Task: estimate the DFT (PBEsol) result for Ca3P2O8 (R-3m).
Answer: volume of the conventional unit cell (hexagonal axes) 441.2 Å³, number of formula units Z 3 and volume per atom 11.31 Å³